2H-chromium diselenide, calculated at 600 K
functional: r2SCAN+rVV10
phonon frequency below which 50% of the heat is carried for a grain size of 100 nm: 77 cm^-1
phonon frequency below which 90% of the heat is carried for a grain size of 100 nm: 123 cm^-1

GaCrSe3 in Pnma, calculated at 600 K
functional: r²SCAN
phonon frequency below which 50% of the heat is carried for a grain size of 100 nm: 60 cm^-1
phonon frequency below which 90% of the heat is carried for a grain size of 100 nm: 103 cm^-1

aluminum monoxycarbide (Al2CO) in I-42d, calculated at 600 K
functional: r²SCAN
phonon frequency below which 50% of the heat is carried for a grain size of 100 nm: 194 cm^-1
phonon frequency below which 90% of the heat is carried for a grain size of 100 nm: 358 cm^-1

CuIrF6 in P-1, calculated at 300 K
functional: r²SCAN
phonon frequency below which 50% of the heat is carried for a grain size of 100 nm: 66 cm^-1
phonon frequency below which 90% of the heat is carried for a grain size of 100 nm: 195 cm^-1

Sr2SnO4 in Pbam, at 600 K
functional: r²SCAN
phonon frequency below which 50% of the heat is carried for a grain size of 100 nm: 83 cm^-1
phonon frequency below which 90% of the heat is carried for a grain size of 100 nm: 219 cm^-1

NiMnP2O7 in C2, calculated at 300 K
functional: r2SCAN+U
phonon frequency below which 50% of the heat is carried for a grain size of 100 nm: 147 cm^-1
phonon frequency below which 90% of the heat is carried for a grain size of 100 nm: 427 cm^-1

barium metaniobate (BaNb2O6) in C2/m, calculated at 300 K
functional: r²SCAN
phonon frequency below which 50% of the heat is carried for a grain size of 100 nm: 97 cm^-1
phonon frequency below which 90% of the heat is carried for a grain size of 100 nm: 515 cm^-1

vanadium dioxide (VO2) in C2/m, calculated at 300 K
functional: r2SCAN+U
phonon frequency below which 50% of the heat is carried for a grain size of 100 nm: 141 cm^-1
phonon frequency below which 90% of the heat is carried for a grain size of 100 nm: 325 cm^-1

Ca3As2P in P-62m, at 300 K
functional: r2SCAN+rVV10
phonon frequency below which 50% of the heat is carried for a grain size of 100 nm: 76 cm^-1
phonon frequency below which 90% of the heat is carried for a grain size of 100 nm: 183 cm^-1

MgZnS2 in Pmn21, at 600 K
functional: r²SCAN
phonon frequency below which 50% of the heat is carried for a grain size of 100 nm: 72 cm^-1
phonon frequency below which 90% of the heat is carried for a grain size of 100 nm: 149 cm^-1

Ba2SiSe4 in P21/m, calculated at 300 K
functional: r2SCAN+rVV10
phonon frequency below which 50% of the heat is carried for a grain size of 100 nm: 34 cm^-1
phonon frequency below which 90% of the heat is carried for a grain size of 100 nm: 115 cm^-1

Mg2Rh3O8 in C2/m, calculated at 600 K
functional: r²SCAN
phonon frequency below which 50% of the heat is carried for a grain size of 100 nm: 92 cm^-1
phonon frequency below which 90% of the heat is carried for a grain size of 100 nm: 210 cm^-1